crystal & symmetry & system & theory & result \\
\hline
InAs & P4$_2$/mnm, tetragonal & neutral hydrogen interstitial defect, 32-atom cell & DFT-r2SCAN & largest displacement of a host atom 0.537 Å \\
F-43m CdTe(110) with a C2/m NbTe$_2$(20-1) overlayer & - & - & r²SCAN+rVV10 & shortest interatomic distance across the interface 3.53 Å; interfacial dipole energy 0.223 eV \\